Computed values

| compound | symmetry | functional | result |
|---|---|---|---|
| KMnI$_{3}$ | P6$_{3}$/mmc | DFT-PBE | unit cell volume 397.1 Å³; number of atoms in the cell 10; volume per atom 39.71 Å³ |
| Nb$_{3}$P | P4$_{2}$/n | DFT-r2SCAN | conventional cell volume 526.1 Å³; number of atoms in the cell 32; volume per atom 16.44 Å³ |
| Mn$_{2}$Rh$_{3}$P | P-3m1 | DFT-PBEsol | cell volume V (6 atoms) 78.54 Å³ |
| B1 cerium monosulfide | - | SevenNet-0 (machine-learned potential) | conventional cell volume (Z = 4) 184.0 Å³; volume per atom 23.00 Å³ |